First-principles data

Co<sub>2</sub>NiAl<sub>5</sub> (No. 166), under 3 GPa pressure
functional: PBEsol
cell parameter a: 2.685 Å
c-axis lattice parameter: 50.81 Å
crystal density: 4.893 g/cc
mean nearest-neighbour distance: 2.526 Å
d<sub>min</sub>(Co–first shell): 2.424 Å
distance from cobalt to the furthest atom in its first coordination sphere: 2.685 Å

Ca3Au9Si2 (Pnnm)
functional: r2SCAN
unscreened plasma frequency: 3.60 eV
square root of the mean-square Fermi velocity: 5.43 ×10⁵ m/s
electrical resistivity times electron MFP: 22.1 ×10⁻¹⁶ Ω m²
lowest plasma frequency ω<sub>p</sub>: 3.17 eV
maximum Drude plasma frequency: 4.13 eV
resistivity scaling figure of merit ρλ for the best axis: 17.3 ×10⁻¹⁶ Ω m²

Cs4BaSr3Sb3AsO12 (P3)
functional: r2SCAN
ΔH<sub>f</sub>: -2.17 eV per atom

Na<sub>6</sub>AtBr<sub>5</sub> (No. 12)
functional: r2SCAN+rVV10
NN Na–Br separation: 2.87 Å
NN Na–At separation: 3.15 Å

Sr<sub>2</sub>Nb<sub>2</sub>O<sub>7</sub>(010) (Cmc2<sub>1</sub>)/SiO<sub>2</sub>(100) (P4<sub>1</sub>2<sub>1</sub>2) junction
functional: r2SCAN+rVV10
minimum atom–atom distance between film and substrate: 1.62 Å

Cu<sub>2</sub>CdSiSe<sub>3</sub>S (No. 8)
functional: r2SCAN
largest electro-optic tensor element r<sub>ij</sub>: 3.14 pm/V
maximum electro-optic figure of merit n³r: 72.3 pm/V
maximum n³r/ε with ε along the applied field: 6.66 pm/V

Mg2CdZnS4 (P3m1)
functional: B1WC
calculated E<sub>g</sub> (direct): 2.987 eV

Pd(SO<sub>4</sub>)<sub>2</sub>·2H<sub>2</sub>O (No. 14)
functional: r2SCAN+rVV10
electron affinity (EA) of a single layer: 6.85 eV
single-layer thickness (outermost atoms, center to center): 4.74 Å
layer-to-layer distance in the crystal: 6.59 Å
distance of closest approach between atoms of different layers: 1.64 Å

Ba<sub>2</sub>TeS (No. 59)
functional: r2SCAN+rVV10
K/G: 1.74
speed of sound (longitudinal): 3.75 km s⁻¹
S-wave velocity V<sub>S</sub>: 2.14 km s⁻¹
mean sound speed: 2.38 km s⁻¹
Debye temperature: 211 K
κ<sub>L</sub>,min: 0.40 W/m·K

PbMn(PO<sub>4</sub>)<sub>2</sub> (No. 12)
functional: r2SCAN+U
E above hull: 0.0 meV/atom
crystal density: 5.03 g/cc
formation energy with SOC: -2.177 eV per atom

Al<sub>16</sub>B<sub>15</sub>Co<sub>20</sub>Fe<sub>49</sub> metallic glass
functional: r2SCAN
remark: a learned potential made the glass
isochoric specific heat capacity from harmonic phonons at 500 K: 0.526 J g⁻¹ K⁻¹
isochoric specific heat capacity from harmonic phonons at 600 K: 0.535 J g⁻¹ K⁻¹

Na2Ni2USe4 (P-1, no. 2)
functional: r2SCAN
spin polarisation at the Fermi level: -99 %

Cu2Ga2TeS3 (C2), Ga vacancy, in the growth that favours it most
functional: r2SCAN with HSE06 band edges
remark: further charges may be stable
ΔE<sub>f</sub>(q = +1) with the Fermi energy at the VBM: 3.02 eV
ΔE<sub>f</sub>(q = -2) with the Fermi energy at the VBM: 3.86 eV
ΔE<sub>f</sub>(q = -3) with the Fermi energy at the VBM: 4.75 eV

YPd<sub>8</sub>Ga<sub>4</sub> (No. 139)
functional: r2SCAN
ΔH<sub>f</sub>: -0.69 eV per atom

RbCsBr<sub>2</sub> (No. 166)
functional: r2SCAN0+SOC
calculated E<sub>g</sub> (direct): 6.280 eV

KPu<sub>2</sub>SnBr<sub>8</sub> (No. 10)
functional: HSE06
calculated bandgap: 0.10 eV